LaAsTe [Pnma], (102) surface, ending in half a plane of As over Te, from the bulk band edges by HSE06 -> surface IP 4.76 eV
cubic NaPrTe₂ [No. 227], (211) surface plane, outermost layer half a plane of NaPrTe₂, subsurface NaPrTe₂, from the bulk band edges by r2SCAN+rVV10 (remark: 4f levels left out) -> surface IP 4.95 eV
trigonal InSn₂Te₃ [No. 164], (112̄0) surface plane, 8.8-Å-thick slab by HSE06 -> surface IP 4.63 eV
monoclinic Ag₂SiTe₃ [No. 14], (010) surface plane, 7.3-Å-thick slab by r2SCAN -> surface IP 5.34 eV
BaCuO2 [Cmcm], (001) surface, ending in BaCuO2 over BaCuO2, pattern: 1 of 2 that end so, from the bulk band edges by r2SCAN -> surface IP 3.60 eV
orthorhombic BaNiGe [No. 62], (010) surface plane, 4.2-Å-thick slab by vdW-DF2 -> surface IP 2.98 eV
tetragonal YCu₂O₄ [No. 88], (101) surface plane, outermost layer O, subsurface YO, from the bulk band edges by r2SCAN -> surface IP 4.92 eV
germanium phosphide (GeP), 2D sheet by TASK -> IP 5.90 eV
cubic TmNiBi [No. 216], (100) surface plane, outermost layer half a plane of Ni, subsurface TmBi, from the bulk band edges by r2SCAN (remark: 4f levels left out) -> surface IP 3.61 eV
CaMg2AsSb [P3m1], (11-20) surface, 9.0 Å film by r2SCAN+rVV10 -> surface IP 4.59 eV
rhombohedral cadmium chloride (CdCl₂) [No. 166], 2D sheet, 5-layer slab by rev-vdW-DF2 -> surface IP 8.06 eV
RbBaMnO4 [Pnma], (001) surface, ending in Ba over 2 O, from the bulk band edges by HSE06 -> surface IP 4.61 eV
CsNH2SO3 [P21/c], (10-2) surface, ending in half a plane of H over N, half a plane of H and O, from the bulk band edges by r2SCAN -> surface IP 5.94 eV
orthorhombic La₂HfO₅ [No. 62], (001) surface plane, outermost layer O, subsurface La, from the bulk band edges by r2SCAN -> surface IP 5.40 eV
monoclinic ZnGa₂GeN₄ [No. 7], (010) surface plane by r2SCAN -> surface IP 5.68 eV
Zn2SnSiAs4 [I-42m], (101) surface, ending in As over Zn, from the bulk band edges by HSE06 -> surface IP 5.06 eV
rhombohedral ZnPtO₃ [No. 148], (0001) surface plane by r2SCAN -> surface IP 6.24 eV
orthorhombic Zn₂BeO₃ [No. 44], (100) surface plane, outermost layer Zn₂BeO₃, subsurface Zn₂BeO₃, from the bulk band edges by r2SCAN -> surface IP 6.12 eV
trigonal strontium zinc niobate (Sr₃ZnNb₂O₉) [No. 164], (112̄1) surface plane, outermost layer O (out of NbO₂), subsurface SrO, NbO (out of NbO₂) and SrO, from the bulk band edges by r2SCAN -> surface IP 5.39 eV
CuCrS2 [R3m], (11-20) surface, ending in CuCrS2 over CuCrS2, from the bulk band edges by HSE06 -> surface IP 5.81 eV
Pb5Se2Te3 [Immm], (100) surface, 6.7 Å film by HSE06 (remark: doubtful: the cells may differ in a second way, such as a distortion that only some of them made, so their differences needn't come from the stated change) -> surface IP 4.84 eV
cubic La₃Au₃Bi₄ [No. 220], (211) surface plane, outermost layer Au, subsurface Bi, from the bulk band edges by r2SCAN+rVV10 -> surface IP 4.70 eV
Ti2FeNiSb2 [R3m], (10-11) surface, ending in Ti over Sb and Fe, from the bulk band edges by HSE06 -> surface IP 4.08 eV
monoclinic SrLaO₂(O₂) [No. 8], (111̄) surface plane, outermost layer O, subsurface O and SrLa, from the bulk band edges by HSE06 -> surface IP 6.77 eV
Mn(H2PO4)2·2H2O [P21/c], (11-1) surface, ending in H over half a plane of O, O, H, P, H, H2O, O, half a plane of O, H, H, O, O and O, from the bulk band edges by r2SCAN+U+rVV10 -> surface IP 5.85 eV
monoclinic Zn₃Mo₂O₉ [No. 11], (001) surface plane, outermost layer O, subsurface O and Mo, from the bulk band edges by r2SCAN -> surface IP 8.09 eV
scheelite-type yttrium orthovanadate, (101) surface plane, 4.6-Å-thick slab by HSE06 -> surface IP 7.91 eV
monoclinic YScGeO₅ [No. 15], (110) surface plane, outermost layer O, subsurface YGeO, from the bulk band edges by r2SCAN -> surface IP 6.49 eV
orthorhombic Ca₂MgSb₂ [No. 36], (010) surface plane, outermost layer Ca, subsurface Sb, from the bulk band edges by HSE06 -> surface IP 3.57 eV
monoclinic strontium pyroniobate (Sr₂Nb₂O₇) [No. 12], (110) surface plane, 11.2-Å-thick slab by HSE03 -> surface IP 7.01 eV
Ga6P2As3Sb [Cm], (010) surface, 12.0 Å film by LDA -> surface IP 5.05 eV
cubic potassium hexabromoplatinate(IV) [No. 225], (111) surface plane, outermost layer KBr₃, subsurface Pt, from the bulk band edges by HSE06 -> surface IP 6.92 eV